Calculated properties

[DFT-HSE06] Na2NpGeO6 [P42/m, no. 84]: calculated smallest direct band-gap energy E_g,dir = 4.01 eV